Computed values

1. AgCuSb₂ (#164): r²SCAN wavenumber of the lowest-lying optical phonon at the Brillouin zone centre (negative if imaginary) 54.88 cm-1
2. Al₂As₂InN (#119), (001)-plane biaxial strain: +2%: GGA-PBEsol wavenumber of the lowest-lying optical phonon at the Brillouin zone centre (negative if imaginary) 55.92 cm-1
3. zinc-blende aluminum phosphide, +2% strain applied along the [001] axis: GGA-PBEsol wavenumber of the lowest-lying optical phonon at the Brillouin zone centre (negative if imaginary) 428.9 cm-1, average κL at 300 K 83.93 W/(m K), κph(300 K) perpendicular to the c axis 83.36 W/(m K), c-axis phonon thermal conductivity κph at T = 300 K 85.06 W/(m K), directionally averaged lattice thermal conductivity at 300 K without isotope scattering 83.93 W/(m K); vs measured: unstrained AlP (F-43m): thermal conductivity 0.9 W/(cm K), or 90 W/(m K) (300 K); unstrained AlP (sphalerite, F-43m): thermal conductivity 92 W/(m K) (300 K); unstrained AlP (zincblende, F-43m): thermal conductivity 0.9 W/(cm K)
4. AsBa₂Cl (#166): PET-OMAD-S (machine-learned potential) wavenumber of the lowest-lying optical phonon at the Brillouin zone centre (negative if imaginary) 72.36 cm-1
5. CN₂NbZr₂ (#107): GGA-PBEsol wavenumber of the lowest-lying optical phonon at the Brillouin zone centre (negative if imaginary) 163.0 cm-1
6. ZrWN (P3m1): r²SCAN wavenumber of the lowest-lying optical phonon at the Brillouin zone centre (negative if imaginary) 124.3 cm-1, phonon-limited basal-plane resistivity at 300 K 27.38 uOhm cm, c-axis ρe-ph at 300 K 19.97 uOhm cm, EPC constant λ 0.554, conduction-electron mean free path at 300 K 5.578 nm
7. greenockite (cadmium sulphide), at 6 GPa: GGA-PBEsol wavenumber of the lowest-lying optical phonon at the Brillouin zone centre (negative if imaginary) 21.41 cm-1
8. SbV₃ (#223), at the lattice parameters of Nb₃Sb: PET-OMAD-S (machine-learned potential) wavenumber of the lowest-lying optical phonon at the Brillouin zone centre (negative if imaginary) 66.52 cm-1
9. molybdenum phosphide (MoP) (#187): GGA-PBEsol wavenumber of the lowest-lying optical phonon at the Brillouin zone centre (negative if imaginary) 409.4 cm-1
10. aluminum nitride (AlN), at 8 GPa: revTPSS wavenumber of the lowest-lying optical phonon at the Brillouin zone centre (negative if imaginary) 234.2 cm-1
11. aluminum arsenide (AlAs), uniaxially strained by +4.5% along [001], zero transverse strain: DFT-LDA wavenumber of the lowest-lying optical phonon at the Brillouin zone centre (negative if imaginary) 343.1 cm-1
12. TaCo2Al (P4/mmm): MACE-MPA-0 (machine-learned potential) (remark: doubtful: it relaxed to a cell whose proportions differ from the given one's by over 8%) wavenumber of the lowest-lying optical phonon at the Brillouin zone centre (negative if imaginary) 105.1 cm-1
13. AsMo₂P (#187): r²SCAN wavenumber of the lowest-lying optical phonon at the Brillouin zone centre (negative if imaginary) 191.8 cm-1, phonon-limited basal-plane resistivity at 300 K 15.59 uOhm cm, c-axis ρe-ph at 300 K 10.59 uOhm cm, EPC constant λ 0.285, conduction-electron mean free path at 300 K 8.951 nm
14. O₁₀Sn₃Ti₂ (#65): rigid-ion Morse (force field) wavenumber of the lowest-lying optical phonon at the Brillouin zone centre (negative if imaginary) 88.68 cm-1
15. Al₂AsGaSb₂ (#8): PET-MAD-S 1.6 (machine-learned potential) wavenumber of the lowest-lying optical phonon at the Brillouin zone centre (negative if imaginary) 65.31 cm-1, average κL at 300 K 26.36 W/(m K), directionally averaged lattice thermal conductivity at 300 K without isotope scattering 26.79 W/(m K)
16. Au3Pb (Pm-3m): vdW-DF wavenumber of the lowest-lying optical phonon at the Brillouin zone centre (negative if imaginary) 47.27 cm-1